Computed values

r2SCAN+U+V gives SrCrF4 (strontium chromium fluoride) [I4/mcm, no. 140] (element: Cr) a mean U_LR (r2SCAN) of 5.78 eV and an average intersite interaction V with the ligands from r2SCAN linear-response theory of 2.04 eV.